- CaPdAs2 (Cmcm), (001) surface, 6.9 Å film: DFT-r2SCAN surface energy 0.55 J/m2
- tetragonal zinc silicon arsenide (ZnSiAs2) (P-4m2), (001) face: DFT-r2SCAN surface energy 0.72 J/m2